According to PET-OMat-S (machine-learned potential), CuAu-ordered Ga₀.₅In₀.₅P has a volume of the unit cell (4 atoms) of 94.22 Å³.
At the DFT (r2SCAN) level, IrNb15S32 (P1) shows a volume of the unit cell of 996.0 Å³ and a number of atoms in the cell of 48.
At the optB88-vdW level, LuBi2O4Cl (P4/mmm) shows a volume of the unit cell of 136.6 Å³ and a number of atoms in the cell of 8.
According to PET-OMAD-S+D3(BJ) (machine-learned potential), orthorhombic Rb₂InGaH₄ (Amm2, orthorhombic) has a volume of the unit cell of 316.5 Å³ and a number of formula units Z of 2.
At the r2SCAN+D3(BJ) level, rhombohedral LiBiF₄ (R-3m, rhombohedral) shows a volume of the unit cell (hexagonal axes, 18 atoms) of 243.3 Å³.
At the DFT (r2SCAN) level, GdAuTi2O6 (Pmc21) shows a volume of the unit cell of 230.2 Å³ and a number of formula units Z of 2.
According to DFT (r2SCAN), rhombohedral CaTlInPbI₆ (R3, rhombohedral) has a volume of the unit cell (hexagonal axes, 30 atoms) of 1359 Å³.
At the r2SCAN+D3(BJ) level, monoclinic Hf₂SnS₄TeSe (Cm, monoclinic) shows a volume of the unit cell of 458.5 Å³ and a number of atoms in the cell of 18.
According to r2SCAN+U, orthorhombic NiCoMnO₄ (Imma, orthorhombic) has a volume of the unit cell of 285.9 Å³ and a number of atoms in the cell of 28.
According to DFT (LDA), inverse spinel magnesium ferrite (Imma, orthorhombic) has a volume of the unit cell (28 atoms) of 270.2 Å³.
At the DFT (r2SCAN) level, orthorhombic HfCoRuSi₂ (Cmme, orthorhombic) shows a volume of the unit cell (20 atoms) of 284.6 Å³ and a volume per atom of 14.23 Å³.
At the PET-MAD-S 1.6 (machine-learned potential) level, tetragonal Ta₆VRu (I4/mmm, tetragonal) shows a volume of the unit cell (16 atoms) of 270.1 Å³.